VCuSb (P4/nmm) was studied in r²SCAN, where its cell volume per atom equals 16.7 A^3/atom.
Hole-type charge carriers in beta-TeI was studied in r2SCAN + spin-orbit coupling (remark: The undoped crystal's own electrons and holes change the coefficient by 10 μV/K or more up to 10¹⁸ per cm³ at 600 K and up to 10¹⁹ at 900 K, and the second set's often at heavier doping and lower temperature too. Those values, of which some even have their sign reversed, hang on the gap, and on giving electrons and holes the same relaxation time. r2SCAN usually makes a gap too narrow), where its Seebeck coefficient at 300 K and a carrier concentration of 1e+18 cm⁻³ equals 594 uV/K, its Seebeck coefficient at 300 K and a carrier concentration of 1e+19 cm⁻³ equals 396 uV/K, its Seebeck coefficient at 300 K and a carrier concentration of 1e+20 cm⁻³ equals 204 uV/K and its Seebeck coefficient at 300 K and a carrier concentration of 1e+21 cm⁻³ equals 61 uV/K.
Within r2SCAN+rVV10, EuAtCl (Pnma) is found to have an electric field gradient Vzz at Eu of 3.19 ×10²¹ V/m², an asymmetry parameter of the electric field gradient at Eu of 0.52, a size of the Eu NMR quadrupolar coupling CQ of 69.6 MHz, a highest Eu NQR frequency of 19.9 MHz, an electric field gradient Vzz at At of -17.3 ×10²¹ V/m² and an asymmetry parameter of the electric field gradient at At of 0.13.
A two-dimensional structure of Ga4Se3S (C2/m) (2-layer) was studied in r2SCAN+rVV10, where its cleavage energy equals 0.25 J m-2.
Ca3La3Pt4 (R-3) was studied in r2SCAN+rVV10, Reuss's bound at 300 K, where its r2SCAN Reuss-averaged bulk modulus at 300 K equals 57.2 GPa.
K6Na14MgTl18 (Pm-3) was studied in r²SCAN, where its elastic stiffness C11 equals 37.1 GPa, its elastic stiffness C12 equals 9.9 GPa and its elastic stiffness C44 equals 14.7 GPa.
Within r²SCAN, Cu6TaVSe8 (P-4m2) (remark: signs depend on the cell's orientation) is found to have a piezoelectric strain tensor component d15 of -5.9 pC/N and a piezoelectric strain tensor component d31 of -3.0 pC/N.
Within r²SCAN, Ba2Sr3Al9 (R-3m) is found to have an imaginary part of the interband dielectric function at 3 eV of 15 and an imaginary part of the interband dielectric function at 5 eV of 4.2.